Simulation summary

compound & space group & case & functional & result \\
\hline
cubic Cu3SbS4 & P-43m & Mössbauer signal from 121Sb nuclei & DFT-r2SCAN & antimony isomer shift referenced to InSb -1.69 mm/s; quadrupolar coupling constant at the Sb nucleus 0.00 mm/s \\
monoclinic ReSbOF9 & P21/c & Mössbauer signal from 121Sb nuclei & r2SCAN+rVV10 & antimony isomer shift referenced to InSb 9.49 mm/s; quadrupolar coupling constant at the Sb nucleus 4.95 mm/s; Sb-site Vzz -11.3 ×10²¹ V/m²; Sb-site field-gradient asymmetry parameter 0.87 \\
Na2YSbTe4 & P2/m & 121Sb Mössbauer spectrum & r2SCAN+rVV10 & antimony isomer shift referenced to InSb -7.17 mm/s; quadrupolar coupling constant at the Sb nucleus -0.93 mm/s; Sb-site Vzz 2.11 ×10²¹ V/m²; Sb-site field-gradient asymmetry parameter 0.47 \\
tetragonal Sr4Sb2N & I4/mmm & Mössbauer signal from 121Sb nuclei & r2SCAN+rVV10 & antimony isomer shift referenced to InSb 1.26 mm/s; quadrupolar coupling constant at the Sb nucleus 0.74 mm/s; Sb-site Vzz -1.68 ×10²¹ V/m²; Sb-site field-gradient asymmetry parameter 0.00 \\
BaRhSb & P213 & 121Sb Mössbauer spectrum & r2SCAN+rVV10 & antimony isomer shift referenced to InSb 1.41 mm/s; quadrupolar coupling constant at the Sb nucleus -6.19 mm/s; Sb-site Vzz 14.1 ×10²¹ V/m²; Sb-site field-gradient asymmetry parameter 0.00 \\